Calculated properties

We ran r²SCAN+D3 on 6H-B Ba$_3$NiSb$_2$O$_9$ (remark: in its own antiferromagnetic order) and found that its total magnetic moment is 0.00 μB/formula unit.
When LaBe$_2$H$_7$ (lanthanum beryllium hydride) [#92] is calculated with r²SCANh, the magnetic moment per formula unit is 0.00 μB.
When MnSnGe (manganese tin germanide) [#107] is calculated with WC (remark: another spin order may be lower), the total magnetic moment per formula unit is 2.22 μB.
We ran WC on V4AlSe8 [F-43m] and found that its total magnetic moment per formula unit is 4.84 μB.
When FeCoPt2Ni3 [P2/m] is calculated with r2SCAN (remark: another spin order may be lower), the total spin moment is 7.66 μB/formula unit.
When Sc3SbS3 [I4132] is calculated with r2SCAN, the total magnetic moment per formula unit is 0.00 Bohr magnetons.
We ran r2SCAN on Ir$_2$Pt$_7$B (iridium platinum boride) [#160] and found that its magnetic moment per formula unit is 0.00 μB.
We ran r2SCAN on InF3 [Cmcm] and found that its total spin moment is 0.00 μB/formula unit.